| Compound | Space group | Method | Result |
|---|---|---|---|
| tetragonal Al4 C1 N2 O1 | I-4 | DFT-HSE06 | unit cell volume 172.3 Å³; number of formula units Z 2 |
| rhombohedral Mg6ZnS7 (magnesium zinc sulfide) | R-3m | DFT-PBE | conventional cell volume (hexagonal axes) 743.6 Å³; number of formula units Z 3; volume per atom 17.70 Å³ |